## In2GaAlSiTe4 (space group P1)
AMSET without the carriers' screening of phonons (r2SCAN's bands fitted to HSE06's, with spin-orbit coupling) results
n-type Seebeck coefficient S (10¹⁹ cm⁻³, 600 K, AMSET): -443 μV/K
polar optical phonon scattering rate of electrons in the pure crystal at 600 K: 67.7 per ps
relative contribution of polar optical phonons to electron scattering in the pure crystal at 600 K: 81 %
electrical conductivity σ calculated with AMSET for 10¹⁹ cm⁻³ electron doping at 600 K: 69 S/cm